DFT results

Formula & Space group & Theory & Enthalpy of formation [eV/atom] \\
\hline
Ti8Ni & I4/mmm & MACE-MPA-0 (machine-learned potential) & -0.04 \\